[r2SCAN+U] La₂NiMnO₆ (P2₁/m): density = 6.91 g/cm³, energy above competing phases = 29 meV/atom
[r2SCAN] Sc₆SbP₂S₃ (C2/m): electrons per atom (filled shells, Sc 3d) = 1.9, band centre from the Fermi level (filled shells, Sc 3d) = -3.33 eV, electrons per atom (filled shells, Sb 5s) = 1.5, band centre from the Fermi level (filled shells, Sb 5s) = -10.03 eV, electrons per atom (filled shells, Sb 5p) = 4.0, band centre from the Fermi level (filled shells, Sb 5p) = -2.98 eV
[rev-vdW-DF2] Sb₂Si₁₅As₁₆S₁₅ (P1): magnetic moment = 0.0 μB/atom
[r2SCAN with spin–orbit coupling] Zn(HSO₄)₂ (P2₁/c), electrons in the conduction band: Seebeck coefficient at 600 K (doping 1e+18 per cm³) = -508 μV/K, Seebeck coefficient at 600 K (doping 1e+19 per cm³) = -312 μV/K, Seebeck coefficient at 600 K (doping 1e+20 per cm³) = -134 μV/K
[r2SCAN+rVV10] AgMg₂GaTe₄ (Pmn2₁): formation energy = -0.6 eV/atom
[r2SCAN] Sr3MnN3 (Cmcm), at 600 K: cubic forces at classical thermal displacements percent of harmonic = 23, four phonon percent of heat carrying phonons scattering = 19, tunnelling percent of conductivity = 15
[r2SCAN+rVV10] Ni₂In₃(011̄1) deposited on Ba₂OTe(001) (remark: this method failed a lab check: work of separation): work of separation = 0.57 J/m²
[r2SCAN+rVV10] CdS(011̄2) slab (R3m), terminated by half a plane of S over Cd, from the bulk band edges: surface ionization energy = 6.8 eV [observed: CdS (phase not stated): surface ionisation energy 7.26 eV (photothreshold)]
[r2SCAN+rVV10] VInSbF₆ (P3), (0001)-plane biaxial strain: -1%: magnetic moment = 0.3 μB/atom
[r2SCAN] 2H-CuScO₂: energy above hull = 12 meV/atom, cohesive energy = 5.99 eV/atom, density = 4.59 g/cm³
[HSE06] Ca₇RuN₆ (Pbcn): calculated least direct gap = 1.18 eV, calculated band gap with spin-orbit coupling = 1.19 eV
[r2SCAN+rVV10] glassy 71.8SnO₂-28.2In₂O₃ (mol%) (remark: a learned potential made the glass; this method failed its lab check; its conductivities tend to be low): Allen-Feldman thermal conductivity (100 K) = 0.432 W/(m K), Allen-Feldman thermal conductivity (150 K) = 0.575 W/(m K), Allen-Feldman thermal conductivity (200 K) = 0.676 W/(m K), Allen-Feldman thermal conductivity (250 K) = 0.746 W/(m K), Allen-Feldman thermal conductivity (400 K) = 0.856 W/(m K), Allen-Feldman thermal conductivity (500 K) = 0.888 W/(m K)
[r2SCAN+rVV10] In₃Se₂ (Fdd2): field gradient Vzz (Se) = -4.19 ×10²¹ V/m², field gradient's asymmetry (Se) = 0.46
[r2SCAN] SrBi₂Ta₂O₉(100) slab (Aea2), terminated by half a plane of O over SrBi₂Ta₂O₃, from the bulk band edges: surface electron affinity = 4.3 eV [observed: SrBi2Ta2O9 (Cmc21): surface electron affinity 3.4 eV (film, XPS)]
[r2SCAN] CuCoTe₄ (C2/m): field gradient Vzz (Cu) = -3.23 ×10²¹ V/m², field gradient's asymmetry (Cu) = 0.13, quadrupole coupling size (Cu) = 17.2 MHz, highest NQR line (Cu) = 8.60 MHz, field gradient Vzz (Co) = 0.96 ×10²¹ V/m², field gradient's asymmetry (Co) = 0.31
[PBEsol] LiBaBO3 (C2/m): elastic Debye temperature = 298.6 K